Computed values

| Compound | Symmetry | Method | Cell volume V [Å³] | Number of atoms in the cell |
|---|---|---|---|---|
| TlLiHgTe2 | No. 119 | MS0 | 296.1 | 10 |